DFT results

According to r2SCAN+U+rVV10, NiCo$_{2}$O$_{6}$ (Cmce) has a single-layer electron affinity of 7.21 eV, a layer thickness between outermost atomic planes of 1.87 Å, a repeat distance per layer in the bulk of 4.41 Å and a shortest interatomic distance between layers of 2.90 Å.
At the r2SCAN+rVV10 level, silicon ditelluride (P2$_{1}$/c) shows a single-layer electron affinity of 3.68 eV, a layer thickness between outermost atomic planes of 6.50 Å, a repeat distance per layer in the bulk of 6.56 Å and a shortest interatomic distance between layers of 3.74 Å.